Formula, Theory, Energy separation between the highest and second-highest valence bands at the VBM k-point [eV]
AlSb (aluminum antimonide), "a calculation of effective masses (r2SCAN on HSE06's structure, without spin-orbit coupling)", 0.00